{"compound": "cobalt monoboride (CoB)", "space_group": "Pnma", "method": "HSE06", "net magnetic moment [μB/formula unit]": 0.00}